First-principles data

At the r2SCAN+U level, NaFeF3 [Pnma] shows a volume of the unit cell (20 atoms) of 242.4 Å³. According to DFT-PBE, B₂Ni₉Si₄ [I4̄2m] has a unit cell volume of 310.8 Å³, a number of formula units Z of 2 and a volume per atom of 10.36 Å³. According to r2SCAN+D3(BJ), MgTe [R3̄m] has a cell volume (hexagonal axes) of 394.4 Å³ and a number of formula units Z of 6. At the DFT-PBEsol level, GaO₇ScSi₂ [C2] shows a cell volume V of 239.4 Å³, a number of formula units Z of 2 and a volume per atom of 10.88 Å³. At the PET-MAD-S 1.6 (machine-learned potential) level, In₂S₂Se [Cc] shows a volume of the unit cell (Z = 4) of 467.8 Å³. At the DFT-PBE level, CsCu₈Sr [Cmcm] shows a cell volume (Z = 4) of 810.0 Å³. At the DFT (LDA) level, Ge₂W [I4/mmm] shows a unit-cell volume of 87.66 Å³ and a number of formula units Z of 2. According to PET-MAD-S 1.6 (machine-learned potential), Ge₄SSeTe₂ [Cm] has a unit cell volume of 828.8 Å³ and a number of atoms in the cell of 32. At the DFT-r2SCAN level, CrGeTa [P6̄2m] shows a unit cell volume of 129.8 Å³, a number of atoms in the cell of 9 and a volume per atom of 14.43 Å³. At the DFT (LDA) level, Ir2P2TeS [P21] shows a volume of the unit cell of 198.8 Å³ and a number of formula units Z of 2. According to SevenNet-0+D3(BJ) (machine-learned potential), La3GdPt4Bi4 [P-43m] has a cell volume V of 319.4 Å³ and a number of atoms in the cell of 12. At the SevenNet-l3i5 (machine-learned potential) level, CoRu₂ [P6₃/mmc] shows a cell volume (Z = 2) of 78.66 Å³ and a volume per atom of 13.11 Å³.